r²SCAN run on DyIrGe₂ (dysprosium iridium germanide) (space group Immm, No. 71) (remark: 4f levels left out) finished: hull distance = 0.0 meV/atom, DOS at E_F = 0.28 per eV per atom, γ_bare = 2.64 mJ/(mol K²), ρ = 11.02 g/cm3, ΔE_f with SOC = -0.879 eV atom⁻¹
PBEsol+DMFT run on TiNi₄Al₅ intermetallic (space group P4/mmm, No. 123), (110) facet, 8.1 Å film finished: coefficient of the T-linear term in the electronic heat capacity = 15.93 mJ/(mol K²)
PBEsol+DMFT run on Ti₂VPtN (titanium vanadium platinum nitride) (space group P4/mmm, No. 123), -1.5% biaxial strain in the (110) plane, other dimensions held finished: coefficient of the T-linear term in the electronic heat capacity = 10.365 mJ/(mol K²)
r2SCAN, harmonic, at constant volume run on Hf₆CoSb₂ (hafnium cobalt antimonide) (space group P6̄2m, No. 189), element: Co finished: harmonic heat capacity C_V at 298 K (r2SCAN) = 216.9 J/(mol K)
PBEsol+DMFT run on YNi2Ga (space group R-3m) finished: coefficient of the T-linear term in the electronic heat capacity = 6.892 mJ/(mol K²)
PBEsol+DMFT run on TaVN (tantalum vanadium nitride) (space group P3̄m1, No. 164) finished: coefficient of the T-linear term in the electronic heat capacity = 4.080 mJ/(mol K²)
r²SCAN run on Ba₃In₂Al intermetallic (space group P2₁/c, No. 14) finished: hull distance = 100 meV/atom, cohesive energy per atom = 2.80 eV atom⁻¹, DOS at E_F = 0.60 per eV per atom, γ_bare = 8.46 mJ/(mol K²), ρ = 4.71 g/cm3
PBEsol+DMFT run on PdNi₅Te₆Se₂ (space group R3m, No. 160), at 2 GPa finished: coefficient of the T-linear term in the electronic heat capacity = 29.39 mJ/(mol K²)
r²SCAN run on LaRu2Ga2 (space group I4/mmm) finished: hull distance = 84 meV/atom, cohesive energy per atom = 4.87 eV atom⁻¹, DOS at E_F = 0.96 per eV per atom, γ_bare = 11.25 mJ/(mol K²), ρ = 8.39 g/cm3
PET-OMat, harmonic, at constant volume, on a structure that the potential relaxed and DFT didn't run on ErNi2ScO5 (space group P-1) finished: MLIP harmonic C_V(298 K) = 181.8 J/(mol K)
r²SCAN run on RbNa₂BO₃ (space group Pmmn, No. 59) finished: constant-volume heat capacity (Cv, 50 K) = 30.1 J/(mol K), constant-volume heat capacity (Cv, 100 K) = 72.1 J/(mol K), constant-volume heat capacity (Cv, 200 K) = 112.7 J/(mol K), constant-volume heat capacity (Cv, 298 K) = 130.9 J/(mol K), constant-volume heat capacity (Cv, 600 K) = 156.8 J/(mol K), constant-volume heat capacity (Cv, 1000 K) = 167.3 J/(mol K)
r²SCAN run on BaFe₂As₂ (Ba122) (space group I4/mmm, No. 139) finished: lattice vibrational entropy at 50 K = 23.0 J/(mol K), lattice vibrational entropy at 100 K = 67.0 J/(mol K), lattice vibrational entropy at 200 K = 135.5 J/(mol K), lattice vibrational entropy at 298 K = 181.5 J/(mol K), lattice vibrational entropy at 600 K = 266.5 J/(mol K), lattice vibrational entropy at 1000 K = 329.5 J/(mol K)